* monoclinic Nb6C5 in C2/m, (131) surface: DFT (r2SCAN) (remark: on (131), N next to Nb, H to C) final-state energy for NH3 dissociation onto adjacent sites (r2SCAN) -0.19 eV